Computed values

PBE+U gives Cr2AgO4 (No. 227) a unit cell volume of 664.7 Å³, a number of atoms in the cell of 56 and a volume per atom of 11.87 Å³.